Crystal & Space group & Method & Predicted energy of the 5d–4f luminescence of Ce³⁺ [eV] \\
\hline
Sr3GeO5 & I4cm & an estimate of Ce³⁺'s light (r2SCAN+U ΔSCF and a learned potential's force constants, scaled to measurement) & 2.32 \\
Lu4Hf3O12 & P-1 & an estimate of Ce³⁺'s light (r2SCAN+U ΔSCF and a learned potential's force constants, scaled to measurement) & 2.57 \\